r2SCAN run on Ti3As4 in Pnma, #62 finished: lowest zone-center optical phonon frequency (negative if imaginary) = 47.36 cm-1